Computed values

Within HSE06 + spin-orbit coupling, Ag3P11 (Cm) is found to have a Seebeck coefficient along the maximum-conductivity direction at zero doping and T = 900 K of 277 μV K⁻¹, a 900 K undoped thermopower along the axis of second-highest σ of -100 μV K⁻¹ and a Seebeck coefficient α without doping (third most conductive axis, T = 900 K) of 236 μV K⁻¹.
Within HSE06 + spin-orbit coupling, Ga4GeSb2Se (No. 121) is found to have an intrinsic thermopower at room temperature of -580 μV K⁻¹, an intrinsic thermopower at 600 K of -309 μV K⁻¹ and an intrinsic thermopower at 900 K of -213 μV K⁻¹.
Sc2Te3 (P-31c) was studied in HSE06 + spin-orbit coupling, where its intrinsic a-axis thermopower at room temperature equals 466 μV K⁻¹, its intrinsic a-axis thermopower at 600 K equals 248 μV K⁻¹, its intrinsic a-axis thermopower at 900 K equals 184 μV K⁻¹, its intrinsic S_cc(600 K) equals 446 μV K⁻¹ and its intrinsic S_cc(900 K) equals 309 μV K⁻¹.
InAsTe3 (No. 11) was studied in r2SCAN + spin-orbit coupling (remark: The undoped crystal's own electrons and holes change the coefficient by 10 μV/K or more up to 10²⁰ per cm³ at 300 K, up to 10²¹ at 600 K and up to 10²¹ at 900 K, and the second set's often at heavier doping and lower temperature too. Those values, of which some even have their sign reversed, hang on the overlap, and on giving electrons and holes the same relaxation time. r2SCAN can close a real gap. HSE06 gives these bands a gap of 0.09 eV), where its Seebeck coefficient along the maximum-conductivity direction at zero doping and T = 300 K equals -24 μV K⁻¹, its Seebeck coefficient along the maximum-conductivity direction at zero doping and T = 600 K equals -54 μV K⁻¹, its Seebeck coefficient along the maximum-conductivity direction at zero doping and T = 900 K equals -79 μV K⁻¹, its 300 K undoped thermopower along the axis of second-highest σ equals 11 μV K⁻¹, its 600 K undoped thermopower along the axis of second-highest σ equals -51 μV K⁻¹ and its 900 K undoped thermopower along the axis of second-highest σ equals -97 μV K⁻¹.